First-principles data

| Compound | Space group | System | Theory | Result |
|---|---|---|---|---|
| LaYRh2In4 | Amm2, no. 38 | - | r²SCAN | ΔE_f -0.74 eV atom⁻¹ |
| cubic ZnTe(100)/orthorhombic La4O4Se3(100) junction | - | - | r²SCAN+rVV10 with HSE06 band edges | valence band offset ΔE_v (positive if lower in La4O4Se3) 1.17 eV; conduction band offset ΔE_c (positive if lower in La4O4Se3) 0.97 eV |
| delafossite YCuO2 | R-3m, no. 166 | interstitial H atom (H_i) | DD-RSH-CAM | transition level ε(1+/0) measured from the VBM 2.41 eV; transition level ε(1+/0) measured down from the CBM 2.58 eV; transition level ε(0/1−) measured from the VBM 2.98 eV; transition level ε(0/1−) measured down from the CBM 2.01 eV |
| La3Y2Si5 | Amm2, no. 38 | - | r²SCAN | cell volume per atom 24.4 Å3/atom |